Computed values

DFT-r2SCAN predicts that EuY3(PO4)4 in Cm has a formation energy of -3.22 eV per atom. r2SCAN+rVV10 predicts that the (111) surface of orthorhombic CsSnBr3 in Pnma has a surface energy of 0.20 J/m². DFT-r2SCAN predicts that ordered Zr₀.₂₅Ti₀.₇₅N in #221 has a mean linear thermal expansion (100 K) of 4.0 ppm/K, a mean linear thermal expansion (200 K) of 7.2 ppm/K, a mean linear thermal expansion (300 K) of 8.8 ppm/K, a mean linear thermal expansion (400 K) of 9.6 ppm/K, a mean linear thermal expansion (500 K) of 10.0 ppm/K and a mean linear thermal expansion (700 K) of 10.5 ppm/K. DFT-r2SCAN gives CaHfO in #156 (NM calculation) a formation energy of -2.11 eV per atom.